DFT results

r2SCAN run on AuCuCaSr (Amm2) finished: elastic stiffness constant C44 = 22.4 GPa, elastic stiffness constant C55 = 23.3 GPa, elastic stiffness constant C66 = 21.0 GPa
r2SCAN run on NiHoGe2 (Cmcm) finished: elastic stiffness constant C44 = 62.8 GPa, elastic stiffness constant C55 = 51.4 GPa, elastic stiffness constant C66 = 45.3 GPa
r2SCAN run on Y2BaGe3O10 (P21/m) finished: elastic stiffness constant C46 = 14.6 GPa
r2SCAN run on InNi5Y12 (Immm) finished: elastic stiffness constant C44 = 24.6 GPa, elastic stiffness constant C55 = 27.7 GPa, elastic stiffness constant C66 = 19.9 GPa
r2SCAN run on Ca3Ga2Ge4 (C2/m) finished: elastic stiffness constant C11 = 76.0 GPa, elastic stiffness constant C12 = 47.9 GPa, elastic stiffness constant C13 = 28.7 GPa, elastic stiffness constant C22 = 129 GPa, elastic stiffness constant C23 = 21.3 GPa, elastic stiffness constant C33 = 109 GPa
r2SCAN run on AlZnPtRh (P4mm) (remark: elastically unstable) finished: elastic stiffness constant C11 = 218 GPa, elastic stiffness constant C12 = 233 GPa, elastic stiffness constant C13 = 158 GPa, elastic stiffness constant C33 = 306 GPa, elastic stiffness constant C44 = 105 GPa, elastic stiffness constant C66 = 108 GPa
r2SCAN run on Ag4Mg (I4/m) finished: elastic stiffness constant C11 = 124 GPa, elastic stiffness constant C12 = 69.9 GPa, elastic stiffness constant C13 = 81.1 GPa, elastic stiffness constant C33 = 111 GPa, elastic stiffness constant C44 = 47.0 GPa, elastic stiffness constant C66 = 35.2 GPa
r2SCAN run on MgSc5 (Cm) finished: elastic stiffness constant C46 = 0.5 GPa